First-principles data

With PBEsol, we obtain for FeCoTe2 (P-3m1) a unit cell volume (4 atoms) of 66.47 Å³ and a volume per atom of 16.62 Å³.

With PBEsol, we obtain for Cd8S2Te5Se (P1, No. 1) a volume of the conventional unit cell of 492.3 Å³ and a number of formula units Z of 1.

With PET-MAD-S 1.6 (machine-learned potential), we obtain for Ir2AuZn3 (P4/mmm) a volume of the unit cell (Z = 1) of 84.85 Å³.

With r2SCAN+rVV10, we obtain for Li2ThBr6 (P-31m, No. 162) a cell volume of 256.0 Å³, a number of atoms in the cell of 9 and a volume per atom of 28.44 Å³.

With HSEsol, we obtain for Nb4Mo (I4/m, No. 87) a unit cell volume (Z = 2) of 169.4 Å³ and a volume per atom of 16.94 Å³.

Calculations on EuCd2As2 (P-3m1) with PBEsol yield a unit cell volume of 119.7 Å³ and a number of formula units Z of 1.

With HSE06, we obtain for Mg6AgSn (P4/mmm) a unit cell volume of 171.6 Å³ and a number of formula units Z of 1.

With PBEsol, we obtain for AuAg3 (R-3m, No. 166) a volume of the conventional unit cell (hexagonal axes, 12 atoms) of 200.5 Å³ and a volume per atom of 16.70 Å³.